B2 FeCo [Pm-3m] / r2SCAN, quasi-harmonic to first order, at constant pressure, with the electrons' part, if any / heat capacity at constant pressure at 300 K by r2SCAN 45.8 J/(mol K)
beta-PbO2 [P42/mnm] / r2SCAN meta-GGA / energy above hull 0.0 meV/atom / cohesive energy 3.80 eV/atom / states at Fermi level 0.04 per eV per atom / unenhanced Sommerfeld coefficient 0.30 mJ/(mol K²) / density 9.39 g/cm³ / formation energy with spin-orbit coupling -0.877 eV/atom [expt.: cohesive energy = 970.7 kJ/mol (298.15 K, atomisation enthalpy at 298 K), density = 9.3 g/cm³, formation enthalpy = -277 kJ/mol, or -0.957 eV/atom (tetragonal)]